* LaN$_{2}$ (space group Fm$\bar{3}$m, no. 225), (110) facet, 4.1 Å thick layer: DFT-PBEsol E$_{surf}$ -1.83 J/m²
* MgAs$_{2}$O$_{6}$ (space group P$\bar{3}$1m, no. 162), (10$\bar{1}$2) facet: DFT-PBEsol E$_{surf}$ 0.87 J/m²
* C$_{2}$H$_{7}$B$_{7}$P$_{2}$ICl (space group P2$_{1}$/c, no. 14), (10$\bar{1}$) facet: DFT-r2SCAN E$_{surf}$ 0.03 J/m²
* Ta$_{4}$Mn (space group I4/m, no. 87), (101) facet, 8.6 Å thick layer: DFT-HSE06 (remark: doubtful: it includes the strain energy of another functional's geometry) E$_{surf}$ 3.31 J/m²
* Nb$_{6}$I$_{13}$F (space group Cmc2$_{1}$, no. 36), (101) facet: r2SCAN+rVV10 (remark: may be polar) E$_{surf}$ 0.24 J/m²
* Mn$_{3}$Co (space group Immm, no. 71), (112) facet, top layer Mn$_{3}$Co, then Mn$_{3}$Co: DFT-r2SCAN E$_{surf}$ 1.98 J/m²
* La$_{12}$Ni$_{6}$Pb (space group Im$\bar{3}$, no. 204), (110) facet, non-spin-polarized: DFT-r2SCAN (remark: perhaps lowered by a distortion) E$_{surf}$ 0.83 J/m²
* Mg$_{6}$Ga$_{2}$N (space group Fm$\bar{3}$m, no. 225), (111) facet, top layer Mg$_{3}$Ga, then N: DFT-r2SCAN E$_{surf}$ 0.79 J/m²
* Zr5Sn3C (space group P63/mcm), (0001) surface: DFT-r2SCAN E$_{surf}$ 1.67 J/m²
* BiGeO4 (space group P2/c), (11-1) surface: r2SCAN+rVV10 E$_{surf}$ 0.76 J/m²
* RbGaPH (space group P3m1, no. 156), (11$\bar{2}$0) facet, 3.9 Å thick layer: r2SCAN+D3(BJ) E$_{surf}$ 0.49 J/m²
* In$_{2}$BiSe (space group P$\bar{3}$m1, no. 164), (01$\bar{1}$1) facet: r2SCAN+rVV10 E$_{surf}$ 0.37 J/m²